formula, space group, case, theory, bulk modulus [GPa]
PrAsS, No. 62, -, r²SCAN, 80
PtSe2, No. 63, -, r²SCAN, 75
Ni2CrV3(PO4)6, No. 1, -, r2SCAN+U, 153
CdAsP, No. 156, -, r²SCAN, 55
Fe4MnCoPt4Ni2, No. 99, 1/1 SL, MACE-MPA-0 (machine-learned potential), 203
MnRh6Zn5, No. 65, -, r²SCAN, 192
Ta2NbIr, No. 225, -, r²SCAN, 249
Nb5As4Se, P-6m2, -, PBEsol, 173